Simulation summary

Task: estimate the HSE06 hybrid DFT result for Zn₂ThGe₄O₁₂ in R3̄.
Answer: unit cell volume (hexagonal axes) 618.4 Å³, number of formula units Z 3 and volume per atom 10.85 Å³

Q: What does r2SCAN meta-GGA give for SrAg₂GeS₄ in I4̄2m?
A: The volume of the unit cell is 360.5 Å³ and the number of atoms in the cell is 16.

Q: What does r2SCAN+rVV10 give for BaAl₂Se₂S₂ in Cccm?
A: The unit cell volume is 756.6 Å³ and the number of atoms in the cell is 28.

Task: estimate the r2SCAN+rVV10 result for LaAc₄Mg₂AlSi₂N₁₀ in P2₁/m.
Answer: unit cell volume 581.2 Å³ and number of formula units Z 2

Q: What does rVV10 give for Re₂SSeTe₂ in R3m?
A: The unit-cell volume (hexagonal axes) is 404.0 Å³, the number of atoms in the cell is 18 and the volume per atom is 22.45 Å³.

Q: What does r2SCAN meta-GGA give for PrNi₂Ge₂ in I4/mmm?
A: The unit cell volume is 168.9 Å³, the number of formula units Z is 2 and the volume per atom is 16.89 Å³.

Q: What does MACE-MPA-0 (machine-learned potential) give for W₂Ta in P3̄m1?
A: The volume of the unit cell is 50.08 Å³, the number of formula units Z is 1 and the volume per atom is 16.69 Å³.

Task: estimate the PET-OMat-S (machine-learned potential) result for InGa₂N₂As in P3m1.
Answer: cell volume V (Z = 1) 100.9 Å³

Task: estimate the DFT (PBE) result for tetragonal LiYO₂.
Answer: unit cell volume 208.2 Å³ and number of atoms in the cell 16

Task: estimate the r2SCAN meta-GGA result for UMoB4 in Cmmm.
Answer: conventional cell volume (Z = 4) 253.4 Å³

Q: What does DFT (PBEsol) give for LiBa4Ta3O12 in Im-3m?
A: The volume of the unit cell (Z = 2) is 545.6 Å³ and the volume per atom is 13.64 Å³.

Task: estimate the r2SCAN meta-GGA result for SrY₂AgAu₂In₃ in Amm2.
Answer: volume of the conventional unit cell (Z = 2) 429.3 Å³

Q: What does optB88-vdW give for GaCl₂ (gallium dichloride) in Cm?
A: The conventional cell volume is 347.9 Å³, the number of atoms in the cell is 12 and the volume per atom is 28.99 Å³.

Task: estimate the PET-OMat-S (machine-learned potential) result for Co₃Cu₄ in R3m.
Answer: unit cell volume (hexagonal axes, 21 atoms) 239.0 Å³

Q: What does DFT (PBEsol) give for B2 BePd in Pm-3m?
A: The conventional cell volume is 21.93 Å³, the number of formula units Z is 1 and the volume per atom is 10.97 Å³.

Q: What does MACE-MPA-0 (machine-learned potential) give for Sb4BNAs4 in I-4?
A: The unit-cell volume is 479.2 Å³ and the number of formula units Z is 2.

Q: What does r2SCAN meta-GGA give for CaTaGe in P4/nmm?
A: The unit-cell volume (6 atoms) is 131.7 Å³.

Task: estimate the r2SCAN meta-GGA result for Ti₃VC₂P₂ in P3m1.
Answer: cell volume (Z = 1) 97.24 Å³

Task: estimate the r2SCAN+D3(BJ)-ATM result for In₃GaAs₃P in Amm2.
Answer: cell volume 416.4 Å³, number of formula units Z 2 and volume per atom 26.02 Å³

Task: estimate the PET-OMAD-S (machine-learned potential) result for natroxalate (NaCO₂).
Answer: volume of the unit cell 190.7 Å³ and number of formula units Z 4

Q: What does MACE-MPA-0 (machine-learned potential) give for Sc₅Ga₃O₁₂ in R3?
A: The conventional cell volume (hexagonal axes) is 673.1 Å³, the number of atoms in the cell is 60 and the volume per atom is 11.22 Å³.

Q: What does DFT-LDA give for V2S3Te in P3m1 (remark: doubtful)?
A: The unit cell volume is 106.0 Å³, the number of atoms in the cell is 6 and the volume per atom is 17.67 Å³.

Task: estimate the r2SCAN meta-GGA result for Zn₆InSn in P6̄m2.
Answer: conventional cell volume 141.3 Å³ and number of formula units Z 1

Task: estimate the DFT (PBEsol) result for Ta in Im-3m.
Answer: unit-cell volume 35.43 Å³, number of atoms in the cell 2 and volume per atom 17.71 Å³